Computed values

[GGA-PBE] IrSrF₇ (C2/m, #12): max. atomic moment = 0.82 μB, magnetisation μ0M = 0.00 T, E(lowest non-FM order) − E(FM) = -1 meV per magnetic atom
[r²SCAN] W4Mo (R-3m): atomic volume = 15.9 Å³/atom
[r²SCAN] PtKRbTe₂ (Imm2, #44): high-frequency dielectric constant ε∞ (r2SCAN) = 6.30
[HSE] cubic CsSnBr3 (Pm-3m): calculated smallest direct gap = 0.87 eV
[r2SCAN+rVV10] Cs2Na2H3F (P4/nmm): calculated density = 3.29 g/cc, E_compound − E_competing phases = 20 meV per atom, crystal binding energy relative to isolated atoms = 2.42 eV/atom
[GGA-PBEsol] NbTiTaN₃ (I4mm, #107): formation energy from the elements = -1.40 eV/atom
[PET-OMAD-S (machine-learned potential)] TaAgPtRu (F-43m, #216): atomic volume = 15.5 Å³/atom
[r²SCAN] BeFe (Pm-3m, #221), non-spin-polarized: atomic volume = 8.7 Å³/atom
[r²SCAN] MnNa₄O₂Te₂ (P4₂/mmc, #131): net magnetization = 0.00 Bohr magnetons per atom
[r²SCAN] TaSrF₇ (Cmcm, #63): calculated density = 3.79 g/cc, E_compound − E_competing phases = 63 meV per atom, crystal binding energy relative to isolated atoms = 5.53 eV/atom
[r²SCAN] Hf₂Ba₃O₇ (I4/mmm, #139) (remark: without LO-TO splitting): highest-frequency Γ mode without LO–TO splitting = 673 cm⁻¹
[r2SCAN+D4] Lu2Se2ClF (P21/m): calculated density = 6.48 g/cc
[r²SCAN] MoTiSi (P-62m, #189): formation energy from the elements = -0.60 eV/atom
[r²SCAN] Ni2Po2Br (R-3m): calculated density = 8.82 g/cc, E_compound − E_competing phases = 124 meV per atom, crystal binding energy relative to isolated atoms = 3.13 eV/atom, total density of states (TDOS) at EF = 0.43 per eV per atom
[r²SCAN] Ga₂CuAgSe₄ (I-4, #82): net magnetization = 0.00 Bohr magnetons per atom
[r2SCAN+rVV10] AuKSe (Cmcm, #63): calculated density = 6.11 g/cc, E_compound − E_competing phases = -23 meV per atom, crystal binding energy relative to isolated atoms = 3.28 eV/atom
[HSE] tin tungstate (SnWO₄) (C2/c, #15): calculated smallest direct gap = 3.24 eV [experiment: SnWO4 (β, cubic, P213): band gap 2.6 eV]
[PBEsol+DMFT at 600 K with a fixed double counting, paramagnetic] Ni₃O₄ (Fd-3m, #227), double counting: fixed, kelvin: 600: DMFT-calculated electronic gap of the paramagnet = 0.0 eV, m*/m_DFT from DMFT = 3.3, DMFT electronic specific heat coefficient per formula unit = 23.6 mJ/(mol K²), DMFT long-time local moment along one axis in the paramagnetic state, maximum over sites = 1.2 μB, largest single-axis instantaneous local moment from dynamical mean-field theory = 1.69 μB
[PBE spin-spin tensor] 3C-SiC:NV⁻ (C cap, Ge side, Sn back, strain (−2, +2, +2)%): D_ZFS = 1744 MHz, transverse ZFS E = 44.0 MHz
[PBE+D3(BJ)] NaCl-type calcium selenide: atomic volume = 25.4 Å³/atom
[r2SCAN+rVV10] Na2Sr2OTe2 (I4/mmm): calculated density = 4.43 g/cc, E_compound − E_competing phases = 38 meV per atom, crystal binding energy relative to isolated atoms = 3.89 eV/atom
[r²SCAN] CuNi₃LaSrP₄ (Pmm2, #25): net magnetization = 0.00 Bohr magnetons per atom
[r2SCAN+rVV10] AuAg₃S₂ (R-3m, #166): calculated density = 7.06 g/cc, E_compound − E_competing phases = 97 meV per atom, crystal binding energy relative to isolated atoms = 3.27 eV/atom [experiment: AuAg3S2 (uytenbogaardtite, R-3c): density 8.45 g/cm³ (calculated from cell, X-ray)]
[HSE] HfO₂HCl (P2₁/m, #11): calculated smallest direct gap = 5.78 eV, calculated density = 6.21 g/cc
[r²SCAN] CaLiRbTe₂ (I-4m2, #119): calculated smallest direct gap = 3.07 eV
[HSE] FeLiSe₂ (I-42d, #122): calculated smallest direct gap = 2.30 eV
[HSE06@PBE] GaTe, sheet, two layers, parallel, Te over Ga: calculated Eg^dir = 1.885 eV
[r²SCAN] ThPd2Ge2 (P4/nmm): net magnetization = 0.00 Bohr magnetons per atom
[PBE+U] CrCoSrF₇ (C2, #5): unit-cell parameter a = 10.90 Å, b = 10.06 Å, cell length c = 5.471 Å, interaxial angle β in the conventional cell = 118.5 °
[GGA-PBEsol] SrAcAlO4 (I4mm): net magnetization = 0.00 Bohr magnetons per atom
[GGA-PBE] Mg8SiGe3 (Pm-3m) (remark: doubtful: it includes the strain energy of another functional's geometry): enthalpy of mixing ΔH_mix from the Fm-3m end members Mg₂Si and Mg₂Ge = 0.181 meV per atom
[HSE06+D3] uranyl sulfate (UO₂(SO₄)) (P2₁/c, #14): calculated bandgap energy = 4.35 eV